Calculated properties

| crystal | space group | functional | remark | result |
|---|---|---|---|---|
| NiAg | P4/mmm | GGA-PBEsol | - | magnetic moment per formula unit 0.29 μB |
| BaCrV2O8 | P-3m1 | MS2 | other calculations of this phase find no net moment | magnetic moment 2.00 μB/formula unit |
| Ca2LuRuO6 | P1 | r²SCAN | - | magnetic moment 0.00 μB/formula unit |
| Al2SeO6 | P4_2/mnm | HSE | - | total spin moment 0.00 μB/formula unit |
| AgGaSi2P4 | I-42m | r²SCAN+rVV10 | - | total spin moment 0.00 μB/formula unit |
| MgMnFeS3 | P1 | r²SCAN+rVV10 | - | magnetic moment per formula unit 0.00 μB |
| Cr4GaC2As | P-6m2 | r²SCAN | - | magnetic moment per formula unit 0.1 μB |
| Tl2CrNpSe4 | P2/m | r²SCAN+rVV10 | - | magnetic moment 7.00 μB/formula unit |